Simulation summary

Within r²SCAN, Mg2ZrCu9 (R-3m, rhombohedral) is found to have a states at the Fermi level of 0.53 per eV per atom.
La12ZnAl3 (P4/mmm, tetragonal) was studied in r²SCAN, where its states at the Fermi level equals 1.24 per eV per atom.
MgRhSn4 (I4/mcm, tetragonal) was studied in r²SCAN, where its states at the Fermi level equals 0.45 per eV per atom.
Ca4Hg3Sb (I4/mmm, tetragonal) was studied in r²SCAN, where its states at the Fermi level equals 0.34 per eV per atom.
Y3Co4 (Immm, orthorhombic) was studied in r²SCAN, where its states at the Fermi level equals 0.23 per eV per atom.
Within r²SCAN, VPd3Pt2 (Cmmm, orthorhombic) is found to have a states at the Fermi level of 1.01 per eV per atom.
Within r²SCAN, La3Ag2In2 (C2/m, monoclinic) is found to have a states at the Fermi level of 0.62 per eV per atom.
Within r²SCAN, DyIr2Si2 (P4/nmm, tetragonal) is found to have a states at the Fermi level of 0.43 per eV per atom.
MgZr2Ir9 (P4/mmm, tetragonal) was studied in r²SCAN, where its states at the Fermi level equals 0.84 per eV per atom.
Within r²SCAN, Ac6BiO12 (R-3) is found to have a states at the Fermi level of 0.56 per eV per atom.
La2RhPdZn (P2_1/m, monoclinic) was studied in r²SCAN, where its states at the Fermi level equals 0.60 per eV per atom.
PtO(PO4) (C2/c) was studied in r²SCAN, where its states at the Fermi level equals 0.22 per eV per atom.
Within r²SCAN, YFeB2 (Pnma) is found to have a states at the Fermi level of 0.27 per eV per atom.
Within r²SCAN, GdAg6O8Cl (Fm-3m) is found to have a states at the Fermi level of 0.60 per eV per atom.
Within r²SCAN, RhPd4Ag (Fddd, orthorhombic) is found to have a states at the Fermi level of 0.71 per eV per atom.
Within r²SCAN+rVV10, Na2UPo3 (C2/m, monoclinic) is found to have a states at the Fermi level of 0.20 per eV per atom.
Ru5Ir7 (Cm) was studied in r²SCAN, where its states at the Fermi level equals 0.93 per eV per atom.
Within r²SCAN+rVV10, Ac2HgO2 (I4/mmm) is found to have a states at the Fermi level of 0.47 per eV per atom.
BaCaAu4Bi2 (R-3m, rhombohedral) was studied in r²SCAN+rVV10, where its states at the Fermi level equals 0.42 per eV per atom.
Within r²SCAN, Ti4WRh3 (P4/mmm, tetragonal) is found to have a states at the Fermi level of 0.81 per eV per atom.
Cr3Fe2Si2 (R3m, rhombohedral) was studied in r²SCAN, where its states at the Fermi level equals 0.61 per eV per atom.
Na4LiPa3Se8 (R-3m, rhombohedral) was studied in r²SCAN+rVV10, where its states at the Fermi level equals 0.42 per eV per atom.
Within r²SCAN, Sc2ON (C2/c) is found to have a states at the Fermi level of 0.25 per eV per atom.
YPt2Cu2 (I4/mmm) was studied in r²SCAN, where its states at the Fermi level equals 0.28 per eV per atom.